compound	space group	theory	result
rhombohedral ScSbTe3	R3m, No. 160	r²SCAN+D4	conventional cell volume (hexagonal axes) 470.9 Å³; number of atoms in the cell 15
orthorhombic AlAs	Cmc21, No. 36	GFN1-xTB (tight binding)	conventional cell volume (Z = 4) 173.5 Å³